DFT results

| Formula | Symmetry | Functional | NN Cu–O separation [Å] | NN La–O separation [Å] | NN Ac–O separation [Å] |
|---|---|---|---|---|---|
| La3AcCu2O8 | P4mm | r2SCAN+U | 2.01 | 2.38 | 2.44 |